Computed values

1. Mn2Fe2PdPt [P2/m, monoclinic]: r2SCAN meta-GGA (remark: not the ground state) unit cell volume (6 atoms) 84.82 Å³